Q: What does DFT (r2SCAN) give for Nb8Si in C2/m?
A: The unit cell volume is 2529 Å³ and the number of formula units Z is 16.

Q: What does MACE-MPA-0 (machine-learned potential) give for Zr3SiGe2O12 in P2, no. 3?
A: The unit cell volume (18 atoms) is 355.0 Å³ and the volume per atom is 19.72 Å³.

Task: estimate the DFT (r2SCAN) result for TaWB4 in P-6m2, no. 187.
Answer: unit cell volume (6 atoms) 59.76 Å³

Task: estimate the DFT (r2SCAN) result for Sc2TiTa2Si4 in Pnma, no. 62.
Answer: unit cell volume 594.7 Å³ and number of formula units Z 4

Task: estimate the revPBE result for rock salt CsBr in Fm-3m, no. 225.
Answer: unit cell volume (Z = 4) 402.9 Å³

Q: What does DFT (LDA) give for W2Mo2SSe7 in Pm, no. 6?
A: The unit cell volume (12 atoms) is 231.0 Å³ and the volume per atom is 19.25 Å³.

Q: What does MACE-MPA-0 (machine-learned potential) give for Co2Ir in I4/mcm?
A: The unit cell volume is 161.5 Å³ and the number of atoms in the cell is 12.

Q: What does hybrid DFT (HSE06) give for In2SnBi2 in C2/m?
A: The unit cell volume (20 atoms) is 586.5 Å³.

Task: estimate the r2SCAN+U+rVV10 result for columbite-type NiNb2O6.
Answer: unit cell volume 399.2 Å³ and number of formula units Z 4

Task: estimate the DFT-PBEsol result for Mg3As2 in C2/m, no. 12.
Answer: unit cell volume (10 atoms) 210.2 Å³

Task: estimate the hybrid DFT (HSE06) result for Cs3BiTe3 in R3m, no. 160.
Answer: unit cell volume (hexagonal axes, 21 atoms) 1068 Å³

Task: estimate the hybrid DFT (HSE06) result for InGaN2 in P3m1, no. 156.
Answer: unit cell volume 53.63 Å³, number of formula units Z 1 and volume per atom 13.41 Å³

Q: What does PET-OMat-S (machine-learned potential) give for zircon ScVO4?
A: The unit cell volume is 292.5 Å³ and the number of formula units Z is 4.

Q: What does DFT (LDA) give for rock salt ScS in Fm-3m, no. 225?
A: The unit cell volume is 132.1 Å³ and the number of atoms in the cell is 8.

Task: estimate the r2SCAN+rVV10 result for Cs3Pu2ZrS6 in C2/m, no. 12.
Answer: unit cell volume (24 atoms) 682.8 Å³

Task: estimate the r2SCAN+rVV10 result for Rb4KAu2Br3 in P4/mmm.
Answer: unit cell volume 326.8 Å³ and number of formula units Z 1